Computed values

- Sc3Mg4Al [Immm], (001) surface: r²SCAN (remark: on the ScMg side of (001), next to Mg and Sc) energy of H2's fragments side by side in r2SCAN -2.32 eV